{"compound": "Ta2AlCN2", "space_group": "Pm", "method": "DFT-PBEsol", "cell volume V [Å³]": 66.30, "number of formula units Z": 1}